Simulation summary

PET-OMat-S (machine-learned potential) predicts that La3Ru2Pb3 [C2/m, no. 12] has an E_form of -0.41 eV/atom.